First-principles data

Cs₃In₅Ga₄ [I4̄m2] / r2SCAN / electrons per atom (filled shells, Cs 5p): 5.9 / band centre from the valence band top (filled shells, Cs 5p): -10.05 eV / electrons per atom (filled shells, In 5s): 1.1 / band centre from the valence band top (filled shells, In 5s): -5.46 eV / electrons per atom (filled shells, In 5p): 2.1 / band centre from the valence band top (filled shells, In 5p): -2.70 eV
La2Si2O7 [C2/m], As on Si's site, in the growth that favours it most / r2SCAN with HSE06 band edges / formation energy with Fermi level at valence band top (charge +1): -2.04 eV / formation energy with Fermi level at valence band top (charge 0): 1.82 eV / formation energy with Fermi level at valence band top (charge -1): 4.84 eV / formation energy with Fermi level at valence band top (charge -2): 10.66 eV / formation energy with Fermi level at valence band top (charge -3): 15.47 eV